YCeS2F2 (P4mm) was studied in HSE, where its calculated energy gap equals 1.8 eV.

Within r²SCAN+U, PtNiGeO6 (P-31c) is found to have a density of states at the Fermi energy including spin-orbit interaction of 0.32 per eV per atom.

NbCaO2N (Pmc21) was studied in r²SCAN (remark: signs depend on the cell's orientation), where its piezoelectric modulus d15 equals 18.1 pC/N, its piezoelectric modulus d24 equals 47.7 pC/N, its piezoelectric modulus d31 equals -4.4 pC/N, its piezoelectric modulus d32 equals 10.4 pC/N and its piezoelectric modulus d33 equals 13.5 pC/N.

Zr5Sc2O13 (R3) was studied in r²SCAN (remark: signs depend on the cell's orientation), where its r13 Pockels coefficient equals 0.86 pm/V, its r33 Pockels coefficient equals 0.38 pm/V, its r51 Pockels coefficient equals 0.16 pm/V, its r22 Pockels coefficient equals -0.16 pm/V, its r11 Pockels coefficient equals -0.15 pm/V and its r41 Pockels coefficient equals 0.03 pm/V.